Simulation summary

Calculations on Si1 Te1 Ti1 in #129 with r²SCAN yield an ω$_{log}$ (r2SCAN) of 24.3 meV and a λ⟨ω²⟩ (r2SCAN) of 175 meV². Calculations on C1 Li1 Se1 Y1 in #14 with r2SCAN+rVV10 yield a mean atomic volume of 17.8 Å³ per atom. Calculations on O4 Si1 Te1 in #62 with HSE yield a magnetization M of 0.00 μB/atom. With GGA-PBEsol, we obtain for Ag3 Ca1 in #221 a N(E) within ~0.4 eV of E$_F$ of 0.443 states/eV per atom, a maximum zone-centre vibrational frequency of the computational cell of 203.0 cm^-1 and an alloy formation energy referenced to the Fm$\bar{3}$m phases of calcium and silver of -128.9 meV/atom. With GGA-PBEsol, we obtain for Be2 Os2 Th1 in #139 a mean atomic volume of 15.5 Å³ per atom. With r²SCAN, we obtain for Ag1 Bi1 O2 in #11 a density of 8.09 g/cm3, a decomposition energy ΔE$_d$ (compound minus competing phases) of 13 meV/atom and a cohesive energy (E$_{coh}$) of 3.56 eV/atom. With GGA-PBEsol, we obtain for Co1 Cu1 Mo1 Rh1 in #119 an orientationally averaged ρλ figure of merit of 9.137 10⁻¹⁶ Ω m², a ρλ perpendicular to the c-axis of 7.369 10⁻¹⁶ Ω m², a ρλ figure of merit for c-axis transport of 17.56 10⁻¹⁶ Ω m², a ν (Hill average) of 0.340, an isotropic aggregate V$_P$ of 6.000 km s⁻¹ and a speed of sound (shear waves, polycrystal) of 2.955 km s⁻¹. With r²SCAN, we obtain for SrBeSi in P-6m2 a density of 3.20 g/cm3, a decomposition energy ΔE$_d$ (compound minus competing phases) of 53 meV/atom, a cohesive energy (E$_{coh}$) of 3.74 eV/atom and a density of states at the Fermi energy of 0.32 per eV per atom.